{"formula": "Y8AsP3Te4", "sg": "R-3m", "case": "Lu substituting for Y (next to 1 As, 2 P and 3 Te), 1 in 16", "xc": "HSE12s", "electronic density of states near the Fermi level (within about 0.4 eV) [states/eV per atom]": 0.316}
{"formula": "CoPtNi₃Al₅", "sg": "No. 99", "case": "neutral antisite Co on the Al sublattice (site 5 of 5), 40-atom supercell", "xc": "r2SCAN", "electronic density of states near the Fermi level (within about 0.4 eV) [states/eV per atom]": 0.443, "spin polarization ratio near the Fermi energy [%]": -3.28, "net spin magnetic moment per cell [μB]": 4.815, "largest on-site spin moment [μB]": 1.993}
{"formula": "Ir₂Sn", "sg": "No. 62", "xc": "r2SCAN", "electronic density of states near the Fermi level (within about 0.4 eV) [states/eV per atom]": 0.495}
{"formula": "SnPbC₃Si₃", "sg": "No. 6", "xc": "HSE06", "electronic density of states near the Fermi level (within about 0.4 eV) [states/eV per atom]": 0.172, "polycrystalline shear modulus in the Voigt-Reuss-Hill approximation [GPa]": 29.13, "Hill-averaged Young's modulus [GPa]": 72.85, "highest zone-center phonon frequency of the computed cell [cm^-1]": 894.0, "VRH Poisson's ratio": 0.250, "polycrystalline P-wave velocity [km s⁻¹]": 3.857}